| Compound | Symmetry | Functional | Remark | Mixing enthalpy with respect to I-4m2 AuAg2In and I-4m2 AuNi2In [meV/atom] |
|---|---|---|---|---|
| AuNiAgIn intermetallic | F222, no. 22 | WC | doubtful: it includes the strain energy of another functional's geometry | 60.88 |